According to r2SCAN meta-GGA, Ga3Ni4Co2Ta3 (space group #139) has a unit cell volume of 312.2 Å³ and a number of atoms in the cell of 24. At the r2SCAN+rVV10 level, InTlLi2I4 (space group #10) shows a unit cell volume of 267.7 Å³ and a number of atoms in the cell of 8. According to r2SCAN meta-GGA, BiAl3Sb2O6 (space group #12) has a unit cell volume of 314.7 Å³, a number of atoms in the cell of 24 and a volume per atom of 13.11 Å³. According to r2SCAN+rVV10, zinc-blende GaAs (space group F-43m) has a unit cell volume of 180.0 Å³ and a number of formula units Z of 4.